formula, symmetry, theory, remark, result
ZrZnGa2, P4/mmm, DFT-r2SCAN, -, shear modulus G 74 GPa; elastic modulus (E) 182 GPa
Ba4Bi3SbO12, C2/m, r²SCAN + SOC, "The undoped crystal's own electrons and holes change the coefficient by 10 μV/K or more up to 10¹⁸ per cm³ at 900 K, and the second set's often at heavier doping and lower temperature too. Those values hang on the gap, and on giving electrons and holes the same relaxation time. r2SCAN usually makes a gap too narrow. HSE06 gives these bands a gap of 1.33 eV", carrier concentration n = p in the undoped material at 600 K 2e+16 cm⁻³; carrier concentration n = p in the undoped material at 900 K 7.5e+17 cm⁻³
Mg6Ir2Pt, P-3m1, DFT-r2SCAN, -, unscreened free-carrier plasma energy ħω_p 4.73 eV; smallest eigenvalue of the unscreened plasma frequency tensor 4.05 eV; lowest-energy plasmon 14.65 eV; Q_LSP (−ε′/ε″) at 633 nm 0.36; α_s (opaque sample) 39 %; visible transmittance T_vis at a film thickness of 10 nm 31 %
CaNb2O4, Pbcm, PBE0, -, computed E_g^dir 3.10 eV; computed SOC-corrected band gap 2.83 eV; ρ_calc 5.51 g/cm^3; formation energy with respect to competing phases 18 meV per atom